DFT results

| Compound | Symmetry | Case | Functional | Computed lowest direct band-gap energy E_dir [eV] | experiment |
|---|---|---|---|---|---|
| Sr5SSe4 | I4/mmm | at 4 GPa | r2SCAN+D4 | 2.561 | - |
| zinc blende ZnSe | - | +3.38% shear deformation between [110] and [001] | GLLB-SC | 2.140 | ZnSe (F-43m): band gap = 2.7 eV (p-type) |